With SevenNet-l3i5 (machine-learned potential), we obtain for the Sc_Zr defect (next to 2 Nb and 6 Rh) in Zr6NbRh5 (space group C2/m, monoclinic) (1 in 12) a substitution energy of -0.33 eV. With DFT (PBEsol), we obtain for the Ag_Fe defect (site 2 of 4) in Fe13Ge3 (space group Pm-3m, cubic) (1 in 26) a substitution energy of 1.57 eV.